Compound; Theory; Remark; Result
arsenic triselenide (010) deposited on boron arsenide (110); r²SCAN+rVV10; -; "W_sep 0.289 J m⁻²; minimum interfacial distance 3.17 Å; dipole potential step across the interface -0.0458 eV"
gallium phosphide (100) deposited on strontium molybdate (001); r²SCAN+rVV10; -; "W_sep 0.87 J m⁻²; minimum interfacial distance 2.07 Å; dipole potential step across the interface 1.31 eV"
copper(110) deposited on cubic cadmium selenide (110); r²SCAN+rVV10; this method failed a lab check: work of separation; W_sep 1.45 J m⁻²
titanium disilicide (010) (Cmcm) deposited on chromium aluminum carbide (0001); r²SCAN+rVV10; -; "W_sep 5.26 J m⁻²; minimum interfacial distance 2.39 Å; contact potential 0.55 eV"
zinc hexafluorostannate (01-12) deposited on niobium pentoxide (100); r²SCAN+rVV10; -; "W_sep 0.822 J m⁻²; minimum interfacial distance 2.03 Å; dipole potential step across the interface 1.51 eV"
zirconium nitride (100) deposited on scandium dodecaboride (100); r²SCAN+rVV10; -; "W_sep 2.65 J m⁻²; minimum interfacial distance 1.57 Å; contact potential -2.90 eV"
P3121 GeO2(10-10) on Pnnm FeP2(001); r²SCAN+rVV10; -; "W_sep 2.83 J m⁻²; minimum interfacial distance 1.61 Å"
phosphorus(010) deposited on Na3OCl(100); r²SCAN+rVV10; -; "W_sep 0.55 J m⁻²; minimum interfacial distance 2.80 Å; dipole potential step across the interface 1.02 eV"